Simulation summary

Q: What does DFT-r2SCAN give for BaPd₂Al₃ [Cmcm, no. 63]?
A: The quadrupole coupling size (Pd) is 97.6 MHz and the highest NQR line (Pd) is 28.7 MHz.